Computed values

We ran r2SCAN on glassy Co₈₇Nb₁₃ (remark: a learned potential made the glass; some cells are partly ordered) and found that its mass density (ρ) is 8.91 g/cc.

We ran r2SCAN on monoclinic Pt₂WO₅ (Pm) and found that its calculated density is 9.99 g/cc, its E_compound − E_competing phases is 96 meV per atom, its E_coh is 5.50 eV/atom and its Fermi-level density of states is 0.22 per eV per atom.

We ran r2SCAN on orthorhombic Al₈Sb₇As (Fmm2) and found that its calculated density is 4.143 g/cc, its mean nearest-neighbour distance is 2.611 Å, its lattice parameter a is 8.656 Å, its unit cell dimension b is 17.31 Å, its unit-cell edge length c is 12.23 Å and its mean Sb-site bond distance (CN = 4) is 2.672 Å.

When La2Pt3CuZn4 (P-4m2) is calculated with r2SCAN, the calculated density is 10.4 g/cc.

We ran r2SCAN+rVV10 on AlSiHfOxNy glass (Al:Si:Hf = 71:22:7, O:N = 61:39) (remark: a learned potential made the glass) and found that its mass density (ρ) is 3.691 g/cc, its Young's modulus is 173.188 GPa, its average cation coordination number is 4.396, its mean bond length is 1.836 Å and its formation energy E_f is -2.395 eV/atom.

We ran PBEsol on monoclinic AuAg₂Se₂ (C2/m) and found that its calculated density is 8.582 g/cc, its mean nearest-neighbour distance is 2.514 Å, its lattice parameter a is 12.40 Å, its unit cell dimension b is 4.980 Å, its unit-cell edge length c is 7.808 Å and its β angle of the conventional unit cell is 113.7 deg.

We ran r2SCAN on triclinic Bi₆IrO₁₂ (P1̄) and found that its calculated density is 9.65 g/cc, its E_compound − E_competing phases is 22 meV per atom and its E_coh is 4.06 eV/atom.

We ran r2SCAN+rVV10 on Sb₁₄Sn₁₀Te₇₆ glass (remark: a learned potential made the glass) and found that its mass density (ρ) is 5.91 g/cc.

When orthorhombic HfNbN (Cmmm) is calculated with r2SCAN, the calculated density is 10.91 g/cc, the mean nearest-neighbour distance is 2.156 Å, the lattice parameter a is 7.257 Å, the unit cell dimension b is 7.508 Å, the unit-cell edge length c is 3.188 Å and the mean Nb-site bond distance (CN = 3) is 2.169 Å.

We ran r2SCAN+rVV10 on amorphous Ge73Ga18Ta9 oxide (remark: a learned potential made the glass) and found that its mass density (ρ) is 4.221 g/cc, its Young's modulus is 49.369 GPa, its average cation coordination number is 4.227, its mean bond length is 1.793 Å and its formation energy E_f is -1.862 eV/atom.

We ran r2SCAN+U+rVV10 on orthorhombic WSeF₂ (Pccn) and found that its calculated density is 7.38 g/cc and its E_compound − E_competing phases is 68 meV per atom.

When C15 Laves phase CeIr₂ is calculated with r2SCAN, the calculated density is 16 g/cc.

When orthorhombic UPdGe (Pnma) is calculated with r2SCAN, the calculated density is 11.46 g/cc, the E_compound − E_competing phases is -122 meV per atom, the E_coh is 5.14 eV/atom and the Fermi-level density of states is 0.63 per eV per atom.

We ran r2SCAN+rVV10 on amorphous As23Te77 (remark: a learned potential made the glass) and found that its mass density (ρ) is 5.533 g/cc, its average CN is 2.36, its mean bond length is 2.732 Å and its formation energy E_f is 0.122 eV/atom.

We ran r2SCAN on KLaFeCl6 (P312) and found that its calculated density is 2.692 g/cc, its mean nearest-neighbour distance is 2.598 Å, its lattice parameter a is 6.864 Å, its unit-cell edge length c is 6.749 Å and its mean La-site bond distance (CN = 6) is 2.793 Å.

When rhombohedral Y₄AuZn₂Al (R3̄m) is calculated with r2SCAN, the calculated density is 6.416 g/cc, the mean nearest-neighbour distance is 3.064 Å, the lattice parameter a is 5.067 Å, the unit-cell edge length c is 24.80 Å and the mean Au-site bond distance (CN = 8) is 3.078 Å.

In the lab, HgSe (F-43m) shows a density of 8.266 g/cm³ (tiemannite) and a = 6.084 Å (cubic). We ran PBEsol on zinc-blende HgSe (F-43m) and found that its calculated density is 8.048 g/cc, its mean nearest-neighbour distance is 2.656 Å, its lattice parameter a is 6.133 Å and its mean Se-site bond distance (CN = 4) is 2.656 Å.

When monoclinic La₃BiO₂ (C2/m) is calculated with r2SCAN+rVV10, the calculated density is 6.36 g/cc, the E_compound − E_competing phases is 127 meV per atom, the E_coh is 5.91 eV/atom and the Fermi-level density of states is 0.21 per eV per atom.

We ran r2SCAN on cubic perovskite BaVO₃ and found that its calculated density is 6.43 g/cc, its E_compound − E_competing phases is 78 meV per atom and its E_coh is 5.99 eV/atom.

We ran r2SCAN on monoclinic VCu (P2₁/m) and found that its calculated density is 7.52 g/cc.

We ran PBEsol on monoclinic K₂In₂S₃Te (C2) and found that its calculated density is 3.534 g/cc, its mean nearest-neighbour distance is 2.656 Å, its lattice parameter a is 11.55 Å, its unit cell dimension b is 7.241 Å, its unit-cell edge length c is 7.427 Å and its β angle of the conventional unit cell is 126.5 deg.

When hexagonal HfNiGa (P6̄2m) is calculated with r2SCAN, the calculated density is 11.26 g/cc, the E_compound − E_competing phases is -65 meV per atom, the E_coh is 5.31 eV/atom and the Fermi-level density of states is 0.25 per eV per atom.

When tetragonal Zr₂CoNiSb₂ (P4̄m2) is calculated with r2SCAN, the calculated density is 7.994 g/cc, the mean nearest-neighbour distance is 2.626 Å, the lattice parameter a is 4.307 Å, the unit-cell edge length c is 6.088 Å and the mean Sb-site bond distance (CN = 4) is 2.637 Å.

We ran PBEsol on hexagonal LiSrAs (P6̄m2) and found that its calculated density is 3.987 g/cc, its mean nearest-neighbour distance is 2.781 Å, its lattice parameter a is 4.363 Å, its unit-cell edge length c is 4.281 Å and its mean Sr-site bond distance (CN = 12) is 3.306 Å.

We ran r2SCAN on monoclinic Mn₃Pd₆Bi (P2₁/m) and found that its calculated density is 10.57 g/cc, its E_coh is 4.06 eV/atom and its Fermi-level density of states is 0.311 per eV per atom.

When tetragonal SrRu₂Sb₂ (I4/mmm) is calculated with PBEsol, the calculated density is 8.02 g/cc, the E_compound − E_competing phases is 66 meV per atom and the Fermi-level density of states is 0.34 per eV per atom.

We ran HSE06 on monoclinic Na₂Lu₂S₃O (C2) (remark: doubtful: the cell's symmetry or starting geometry may have kept it from a lower structure) and found that its calculated density is 5.409 g/cc, its mean nearest-neighbour distance is 2.506 Å, its mean bond length at the O site for 5-fold coordination is 2.561 Å and its mean bond length at the S site for 5-fold coordination is 2.684 Å.

We ran r2SCAN on monoclinic Co₇Ge (C2/m) and found that its calculated density is 8.96 g/cc, its E_coh is 4.62 eV/atom and its Fermi-level density of states is 0.80 per eV per atom.

We ran r2SCAN+rVV10 on cubic Pd₃Sc₂S₆ (I4̄3m) and found that its calculated density is 3.92 g/cc, its E_compound − E_competing phases is 84 meV per atom and its E_coh is 4.82 eV/atom.

When cubic MoIr₇ (Fm3̄m) is calculated with r2SCAN, the calculated density is 20.91 g/cc, the mean nearest-neighbour distance is 2.725 Å, the lattice parameter a is 7.707 Å and the mean Mo-site bond distance (CN = 12) is 2.725 Å.

We ran r2SCAN on triclinic K₈Sr₈PbSn₇HBr₂Cl₃₆F (P1) and found that its calculated density is 3.32 g/cc, its E_compound − E_competing phases is 37 meV per atom and its E_coh is 3.60 eV/atom.

We ran r2SCAN on monoclinic MgRu (C2) and found that its calculated density is 6.50 g/cc, its E_compound − E_competing phases is 60 meV per atom, its E_coh is 4.06 eV/atom and its Fermi-level density of states is 0.50 per eV per atom.